At the r2SCAN+rVV10 level, Fm-3m CsF(100) on F-43m GaN(110) shows an ideal work of separation (W_sep) of 0.509 J m-2, a shortest interatomic distance across the interface of 1.87 Å and an interface dipole Δ of -1.38 eV.
According to r2SCAN+rVV10, Ag (110) on a SrGa4O7 (110) substrate (remark: this method failed a lab check: work of separation) has an ideal work of separation (W_sep) of 1.25 J m-2.
According to r2SCAN+rVV10, ZnSe (110) on a CaNb2O6 (100) substrate has an ideal work of separation (W_sep) of 0.74 J m-2, a shortest interatomic distance across the interface of 1.94 Å and an interface dipole Δ of 3.37 eV.
According to r2SCAN+rVV10, Fm-3m Pt(111) on Cmcm HfSi2(021) has an ideal work of separation (W_sep) of 4.42 J m-2, a shortest interatomic distance across the interface of 2.25 Å and a contact potential of 0.983 eV.
According to r2SCAN+rVV10, CdP2 (010) on a ZnP2 (001) substrate has an ideal work of separation (W_sep) of 0.74 J m-2, a shortest interatomic distance across the interface of 2.36 Å and an interface dipole Δ of -0.05 eV.
At the r2SCAN+rVV10 level, orthorhombic BaTiO3 (010) on a LaRhO3 (001) substrate shows an ideal work of separation (W_sep) of 3.00 J m-2, a shortest interatomic distance across the interface of 2.04 Å and an interface dipole Δ of -0.16 eV.
At the r2SCAN+rVV10 level, Fd-3m Ge(100) on P42/mnm GeO2(100) shows an ideal work of separation (W_sep) of 1.04 J m-2, a shortest interatomic distance across the interface of 1.88 Å and an interface dipole Δ of -1.70 eV.
At the r2SCAN+rVV10 level, GaSb (110) on a ScNiSb (110) substrate shows an ideal work of separation (W_sep) of 2.06 J m-2, a shortest interatomic distance across the interface of 2.56 Å and an interface dipole Δ of 0.141 eV.
At the r2SCAN+rVV10 level, MnS (100) on a SrO (100) substrate shows an ideal work of separation (W_sep) of 1.11 J m-2, a shortest interatomic distance across the interface of 2.13 Å and an interface dipole Δ of 3.03 eV.
At the r2SCAN+rVV10 level, P4/nmm WO3(001) on R-3m B6O(01-12) shows an ideal work of separation (W_sep) of 1.53 J m-2, a shortest interatomic distance across the interface of 1.40 Å and an interface dipole Δ of 0.45 eV.
At the r2SCAN+rVV10 level, PtSe2 (0001) on a La2O2S (01-11) substrate (remark: this method failed a lab check: work of separation) shows an ideal work of separation (W_sep) of 0.41 J m-2.
At the r2SCAN+rVV10 level, TiN (100) on a CaMg2As2 (0001) substrate (remark: this method failed a lab check: work of separation) shows an ideal work of separation (W_sep) of 0.789 J m-2.
According to r2SCAN+rVV10, Ca2Ga2O5 (010) on a rhombohedral Al2O3 (01-12) substrate has an ideal work of separation (W_sep) of 1.98 J m-2, a shortest interatomic distance across the interface of 1.81 Å and an interface dipole Δ of -0.494 eV.
According to r2SCAN+rVV10, P63/mmc Ti(0001) on R-3m PdCoO2(0001), fit 3 has an ideal work of separation (W_sep) of 7.39 J m-2, a shortest interatomic distance across the interface of 2.13 Å and a contact potential of -3.00 eV.
At the r2SCAN+rVV10 level, Fe2B (211) on a Cu (110) substrate, fit 3 shows an ideal work of separation (W_sep) of 3.38 J m-2, a shortest interatomic distance across the interface of 2.08 Å and a contact potential of 0.170 eV.
At the r2SCAN+rVV10 level, P4/nmm Bi2OS2(001) on P63/mmc WSe2(0001) shows an ideal work of separation (W_sep) of 0.36 J m-2, a shortest interatomic distance across the interface of 3.66 Å and an interface dipole Δ of 0.06 eV.
According to r2SCAN+rVV10, PtCoO2 (01-12) on a LuVO4 (100) substrate (remark: this method failed a lab check: work of separation) has an ideal work of separation (W_sep) of 1.24 J m-2.
According to r2SCAN+rVV10, V6C5 (0001) on a CsH (110) substrate, fit 2 (remark: this method failed a lab check: work of separation) has an ideal work of separation (W_sep) of 1.61 J m-2.
At the r2SCAN+rVV10 level, CaTe (100) on a RbNdSe2 (10-14) substrate shows an ideal work of separation (W_sep) of 0.835 J m-2, a shortest interatomic distance across the interface of 2.96 Å and an interface dipole Δ of 0.743 eV.
At the r2SCAN+rVV10 level, SnO (001) on a LiAlSi (100) substrate shows an ideal work of separation (W_sep) of 0.55 J m-2, a shortest interatomic distance across the interface of 2.46 Å and an interface dipole Δ of -0.69 eV.
According to r2SCAN+rVV10, Sb(0001) on V2C(111) (ζ-Fe2N structure) has a separation work of 1.59 J m-2, a metal–substrate work of adhesion Wa (not exceeding 2σ_metal) of 0.60 J m-2, a contact angle θ of 0 ° and an equilibrium interface separation deq of 1.50 Å.
According to r2SCAN+rVV10, Cu (111) on a LaVO4 (011) substrate (remark: this method failed a lab check: work of separation) has an ideal work of separation (W_sep) of 0.563 J m-2.
According to r2SCAN+rVV10, ZrN (100) on an orthorhombic BaTiO3 (100) substrate (remark: this method failed a lab check: work of separation) has an ideal work of separation (W_sep) of 1.97 J m-2.
According to r2SCAN+rVV10, ScGe2 (010) on a MgCN2 (01-12) substrate (remark: this method failed a lab check: work of separation) has an ideal work of separation (W_sep) of 0.696 J m-2.